Crystal, Symmetry, Method, Remark, Result
VFeCoAg, Pmmm, r2SCAN, doubtful: it relaxed to a cell whose proportions differ from the given one's by over 8%, volume of the unit cell 54.43 Å³; number of atoms in the cell 4
SrI2, C2/m, r2SCAN+rVV10, -, unit cell volume 1672 Å³; number of formula units Z 10; volume per atom 55.73 Å³
CdZnSe2, P3m1, PBEsol+D3, -, unit cell volume 99.55 Å³; number of formula units Z 1
V2WMoS8, Pmm2, optB88-vdW, -, cell volume V (12 atoms) 214.1 Å³; volume per atom 17.84 Å³